DFT results

Compound & Symmetry & System & measured & Method & Remark & Result \\
\hline
Ba2TaAs3 & Cmcm & - & - & r2SCAN+rVV10 & - & reflectance at a wavelength of 450 nm 38 %; reflectance at a wavelength of 550 nm 35 %; reflectance at a wavelength of 633 nm 36 %; reflectance at a wavelength of 650 nm 36 % \\
Sr$_2$HfGeO$_6$ & P4/mmm & - & - & r2SCAN shifted to the HSE06 gap & - & direct-transition absorption onset at α = 1 × 10⁴ cm⁻¹ 4.77 eV; calculated excess of the optical onset over the energy gap 0.80 eV; direct-transition absorption onset at α = 10 × 10⁴ cm⁻¹ 5.77 eV; α$_{direct}$ at λ = 589 nm 0.00 per μm; ideal solar cell efficiency η (thickness L = 0.5 μm, direct absorption) 0.0 % \\
RbZn$_4$AsP$_2$ & P4/mmm & - & - & r2SCAN & - & EFG V$_{zz}$ (P) -1.86 ×10²¹ V/m²; electric field gradient asymmetry η at the phosphorus nucleus 0.00 \\
Ba$_3$Ga$_2$Te$_6$ & C2/c & - & - & r2SCAN+rVV10 & - & energy separation ΔE to the next valence band 0.22 eV \\
Cs$_3$Pb$_2$PaS$_6$ & C2/m & - & - & HSE06 & - & calculated VBM–CBM gap 2.64 eV \\
ThVO4F & C2/m & - & - & r2SCAN & - & calculated VBM–CBM gap 3.49 eV \\
InMnVBr$_6$ & P312 & - & - & PBEsol & - & softest optical mode frequency at q = 0 (negative if unstable) 35.61 1/cm \\
La2Cu4AuSn3 & P-4m2 & - & - & r2SCAN & - & σ$_{abs}$/V for a small spherical nanoparticle in water at λ = 400–700 nm 20 μm²/μm³; σ$_{abs}$/V for a small spherical nanoparticle in water at λ = 700–1350 nm 6.3 μm²/μm³ \\
CrPaGe$_2$O$_8$ & I-4m2 & - & - & HSE06 & - & highest Cr on-site moment magnitude within atom-centered spheres 2.59 μ_B \\
Mg4PtAg2 & R-3m & - & - & r2SCAN & - & g(E$_F$) 0.36 per eV per atom \\
Hf$_{0.875}$Sn$_{0.125}$O$_2$ & P2$_1$/c & substitutionally disordered alloy & - & r2SCAN & - & average volume per atom 11.6 Å^3/atom \\
AgCuCdSnTe4 & I-4 & on the lattice of AgCuZnSnTe4 & - & MACE-MPA-0 (machine-learned potential) & without LO-TO splitting & highest optical phonon frequency at Γ 181 1/cm \\
AlAs(110) deposited on InGaP$_2$(112) [zincblende (110)], fit 4 & - & - & - & r2SCAN+rVV10 with dielectric-dependent hybrid r2SCAN band edges & this method missed its lab check & valence-band edge of AlAs above that of InGaP$_2$ -0.25 eV; conduction-band edge of AlAs above that of InGaP$_2$ 0.09 eV \\
DyZnAsO & P4/nmm & - & - & r2SCAN & 4f levels left out & calculated VBM–CBM gap 1.57 eV \\
cadmium selenogallate & R3 & - & CdGa2Se4 (defect chalcopyrite, I-4): density = 5.32 g/cm³ & r2SCAN+rVV10 & - & density 4.98 g/cm^3; decomposition energy ΔE$_d$ (compound minus competing phases) 23 meV atom⁻¹; cohesive energy (E$_{coh}$) 3.31 eV/atom \\
Y$_4$Zr$_3$O$_{12}$ & P-1 & - & - & r2SCAN & - & K/G 2.08; longitudinal speed of sound 7.16 km s⁻¹; speed of sound (transverse waves) 3.88 km s⁻¹; Debye sound velocity v$_D$ 4.33 km s⁻¹; θ$_D$ 544 K; minimum lattice thermal conductivity κ$_{min}$ 1.5 W/m-K \\